Calculated properties

r2SCAN meta-GGA run on Ta₅C₃ in P2/m finished: mass per unit volume = 14.84 g/cm³, formation energy with respect to competing phases = 9 meV/atom, E_coh = 8.52 eV atom⁻¹, electronic density of states at the Fermi level N(E_F) = 0.23 per eV per atom